Within DFT-r2SCAN, MgTaN2 [P4/mmm] (remark: metallic, and in good metals electrons carry most of the heat) is found to have an electronic contribution to the thermal conductivity (WF law, PBEsol, 300 K) of 59 W/(m K), a Pugh's ductility index (B/G) of 1.38, a longitudinal sound velocity of 7.55 km/s, a vt of 4.59 km/s, a mean sound speed of 5.07 km/s, a Debye characteristic temperature of 697 K and a minimum lattice thermal conductivity κ_min of 2.0 W/(m K).